With r2SCAN+rVV10, we obtain for non-crystalline Si-Ge-Se-S (29 at.% Ge, 22 at.% Se and 19 at.% S, balance Si) (remark: a learned potential made the glass) an electronic dielectric constant of 9.32 and a static dielectric constant of 12.3.
Calculations on non-crystalline hafnium aluminum oxide (Al/(Hf+Al) = 0.47) with r2SCAN+rVV10 (remark: a learned potential made the glass) yield an electronic dielectric constant of 3.73 and a static dielectric constant of 15.3.